First-principles data

| Formula | Space group | Case | Method | Remark | Highest spin moment of any atom [Bohr magnetons] |
|---|---|---|---|---|---|
| rhombohedral CaCr$_{2}$HfO$_{6}$ | R3, no. 146 | - | WC | - | 2.639 |
| Cs2MnBr6 | Fm-3m | - | PBEsol+U | - | 3.685 |
| Ag2Cr3NbS8 | R-3m | spins parallel | DFT (LDA) | - | 2.473 |
| tetragonal ordered Ba$_{0.5}$Sr$_{0.5}$CuSF | P4mm, no. 99 | neutral vacancy on the F sublattice, 32 atoms per supercell | DFT-PBEsol | - | 0.029 |
| tetragonal La$_{2}$NiSnO$_{6}$ | P4/mmm, no. 123 | at 4.5 GPa | LAK | - | 1.699 |
| Cu2FeGeSe4 | Pmn21 | - | DFT-r2SCAN | not the ground state | 3.204 |
| orthorhombic Fe$_{2}$TlTe$_{3}$ | Cmcm, no. 63 | udud magnetic order | HSEsol | - | 3.073 |
| orthorhombic K$_{2}$VCl$_{3}$F(010) surface | Immm, no. 71 | slab thickness = 12.2 Å | DFT-PBEsol | not the ground state | 2.302 |
| cubic Cs$_{2}$TlMnCl$_{6}$(110) surface | Fm$\bar{3}$m, no. 225 | slab thickness = 7.5 Å | r2SCAN+rVV10 | - | 3.742 |